AgIn2S4 (silver indium sulfide) (space group No. 139) was studied in PET-OMat-S (machine-learned potential), where its cell volume V (14 atoms) equals 330.1 Å³.
Within PBE+D3(BJ), Al4SbP3 (space group No. 215) is found to have a cell volume V of 178.4 Å³ and a number of formula units Z of 1.
Within PBEsol, MnGa4 (space group Im-3m) is found to have a cell volume V of 168.1 Å³ and a number of atoms in the cell of 10.
Within r2SCAN, ordered Hf0.5Zr0.5Ta0.5Nb0.5Sn (space group No. 5) is found to have a cell volume V of 252.3 Å³, a number of atoms in the cell of 12 and a volume per atom of 21.02 Å³.
Within HSE06, AlHf4N4 (space group I4/m) is found to have a cell volume V (18 atoms) of 220.4 Å³ and a volume per atom of 12.24 Å³.
Within PET-OMAD-S (machine-learned potential), Zr2CP (space group No. 123) is found to have a cell volume V (4 atoms) of 61.61 Å³.
Within r2SCAN+D3(BJ), CsRbLi2TiSe4 (space group No. 3) is found to have a cell volume V (9 atoms) of 259.2 Å³ and a volume per atom of 28.80 Å³.
Within PBEsol, hcp Ge (space group P63/mmc) is found to have a cell volume V of 36.57 Å³, a number of atoms in the cell of 2 and a volume per atom of 18.28 Å³.
VMoSi4 (vanadium molybdenum silicide) (space group No. 12) was studied in PET-OMAD-S (machine-learned potential), where its cell volume V equals 154.8 Å³ and its number of formula units Z equals 2.
Within PBE, AgBSe2 (space group I-42d) is found to have a cell volume V (Z = 4) of 311.8 Å³ and a volume per atom of 19.49 Å³.
Within r2SCAN, Ta2Mo3 intermetallic (space group No. 139) is found to have a cell volume V of 164.4 Å³ and a number of formula units Z of 2.
CaReSb2 (calcium rhenium antimonide) (space group No. 129) was studied in PBEsol, where its cell volume V equals 186.5 Å³, its number of atoms in the cell equals 8 and its volume per atom equals 23.31 Å³.
Within SCAN+rVV10, Sc2IrCo intermetallic (space group No. 225) is found to have a cell volume V of 255.2 Å³ and a number of atoms in the cell of 16.
Within r2SCAN, Sc4Zn3Al (space group R-3m) is found to have a cell volume V (hexagonal axes, 24 atoms) of 448.7 Å³ and a volume per atom of 18.69 Å³.
Ga4TeSe2S (space group No. 8) was studied in r2SCAN+D3(BJ)-ATM, where its cell volume V equals 407.3 Å³ and its number of formula units Z equals 2.
Within LDA, RbCaH3 (space group Pm-3m) is found to have a cell volume V (5 atoms) of 85.25 Å³ and a volume per atom of 17.05 Å³.
TlPbBi2 intermetallic (space group No. 123) was studied in r2SCAN, where its cell volume V equals 126.3 Å³, its number of atoms in the cell equals 4 and its volume per atom equals 31.58 Å³.
Within r2SCAN+rVV10, NaP5 (sodium phosphide) (space group No. 11) is found to have a cell volume V of 257.9 Å³ and a number of atoms in the cell of 12.
Within PBEsol, CrB-type YSi is found to have a cell volume V of 168.6 Å³ and a number of atoms in the cell of 8.
LiSc2BiO6 (lithium scandium bismuth oxide) (space group No. 146) was studied in r2SCAN+D3(BJ), where its cell volume V (hexagonal axes) equals 358.8 Å³, its number of atoms in the cell equals 30 and its volume per atom equals 11.96 Å³.
Within PET-OMat-S (machine-learned potential), CdTe (cadmium telluride) (space group No. 194) is found to have a cell volume V (Z = 2) of 117.1 Å³ and a volume per atom of 29.28 Å³.
HfZn2 intermetallic (space group No. 164) was studied in PBEsol, where its cell volume V (Z = 2) equals 96.71 Å³.
Within r2SCAN+rVV10, CsNa2As (cesium sodium arsenide) (space group No. 59) is found to have a cell volume V of 264.8 Å³ and a number of atoms in the cell of 8.
Within PET-OMAD-S (machine-learned potential), Tl3Mg intermetallic (space group No. 194) is found to have a cell volume V of 211.9 Å³, a number of atoms in the cell of 8 and a volume per atom of 26.48 Å³.